Computed values

1. hexagonal AlB₂Ti₂ (space group #187): r²SCAN magnetic moment 0.00 μB per formula unit
2. triclinic BF₇PbSn (space group #1): r²SCAN magnetic moment 0.00 μB per formula unit
3. monoclinic AgBiHgS₃ (space group #9): r2SCAN+rVV10 magnetic moment 0.00 μB per formula unit
4. Fe2OSe (space group I-4m2): HSE06 (remark: not the ground state) magnetic moment 7.55 μB per formula unit
5. tetragonal Br₄Cs₂F₂Ru (space group #139): optB88-vdW (remark: another spin order may be lower) magnetic moment 2.00 μB per formula unit
6. hexagonal PPdPr (space group #194): r²SCAN (remark: 4f moments left out) magnetic moment 0.00 μB per formula unit
7. tetragonal DyNi₄P₂ (space group #136): r²SCAN (remark: 4f moments left out) magnetic moment 0.00 μB per formula unit
8. monoclinic Cu₈PtTi₂ (space group #12): optPBE-vdW (remark: another spin order may be lower) magnetic moment 0.87 μB per formula unit